When FePd₃ (112̄0) in R3̄m, no. 166 (8.2 Å film) is calculated with SevenNet-l3i5 (machine-learned potential), the surface energy is 1.21 J/m2.
We ran r2SCAN meta-GGA on Ca₂Au₂Pb (221) in P4/mbm, no. 127 and found that its surface energy is 0.74 J/m2.
When Hf₈N₅ (201) in P4̄m2, no. 115 is calculated with r2SCAN meta-GGA, the surface energy is 2.20 J/m2.
We ran r2SCAN meta-GGA on BaTe₂O₆ (010) in Cmcm, no. 63 (top layer Ba, then O and 4 O) and found that its surface energy is 0.70 J/m2.
When TiCoAl (101̄0) in P6₃/mmc, no. 194 (10.8 Å film) is calculated with SevenNet-l3i5 (machine-learned potential), the surface energy is 2.31 J/m2.
When CaPtIn₂ (010) in Cmcm, no. 63 (top layer Ca, then 2 In) is calculated with r2SCAN meta-GGA, the surface energy is 0.82 J/m2.
When the (-111) surface of NiGeO2 in P1 is calculated with r2SCAN+U (remark: may be polar), the surface energy is 0.64 J/m2.
When FePt₂Au (110) in P4/mmm, no. 123 (5.9 Å film) is calculated with DFT (PBEsol), the surface energy is 2.05 J/m2.
We ran r2SCAN meta-GGA on MnGe₂Te₄ (0001) in R3̄m, no. 166 and found that its surface energy is 0.05 J/m2.
When Ba₂BeSb₂ (100) in Ibam, no. 72 is calculated with r2SCAN+rVV10, the surface energy is 0.41 J/m2.
When Ca₂Ir₂Ge (110) in C2/c, no. 15 (top layer Ca, then Ir) is calculated with r2SCAN meta-GGA, the surface energy is 1.33 J/m2.
When chalcopyrite ZnGeSb₂ (211) is calculated with r2SCAN meta-GGA, the surface energy is 0.60 J/m2.
We ran DFT (PBEsol) on the (101) surface of RuO2 in P42/mnm and found that its surface energy is 1.50 J/m2.
We ran r2SCAN meta-GGA on the (11-1) surface of Pt2Bi5 in C2/c and found that its surface energy is 0.51 J/m2.
We ran optB88-vdW on the (10-10) surface of Sc3Rh2PdGa3 in P-62m (6.2 Å film) (remark: doubtful: it includes the strain energy of another functional's geometry) and found that its surface energy is 1.75 J/m2.
We ran r2SCAN meta-GGA on BaSr₂BiI₂Br (110) in P4/mmm, no. 123 and found that its surface energy is 0.30 J/m2.
When the (10-11) surface of CaAgAs in P-62m is calculated with r2SCAN meta-GGA, the surface energy is 0.86 J/m2.
When a (011) slab of RuSi (ruthenium monosilicide) in Immm, no. 71 (top layer Si, then Ru) is calculated with r2SCAN meta-GGA, the surface energy is 1.81 J/m2.
When SrLaRu₂O₆ (120) in Pmn2₁, no. 31 is calculated with r2SCAN meta-GGA, the surface energy is 1.38 J/m2.
We ran r2SCAN+rVV10 on the (100) surface of Ag2CdSiSe2S2 in C2 and found that its surface energy is 0.41 J/m2.
When TaSiAs (001) in P4/nmm, no. 129 is calculated with r2SCAN meta-GGA, the surface energy is 0.93 J/m2.
We ran r2SCAN meta-GGA on Mo₃S₃Br (112̄3) in R3̄, no. 148 and found that its surface energy is 0.44 J/m2.
When tetragonal yttrium pyrogermanate (201) is calculated with r2SCAN+rVV10 (remark: perhaps lowered by a distortion), the surface energy is 1.55 J/m2.
When chalcopyrite BeSiAs₂ (110) in I4̄2d, no. 122 is calculated with r2SCAN+rVV10, the surface energy is 1.15 J/m2.